When Ta5Fe5Ru5Ga3Al2 in P4/nmm is calculated with DFT-r2SCAN, the cell volume V (40 atoms) is 556.8 Å³.
We ran SevenNet-0 (machine-learned potential) on Fe2PdCo6 in C2/m, No. 12 and found that its cell volume (18 atoms) is 207.2 Å³.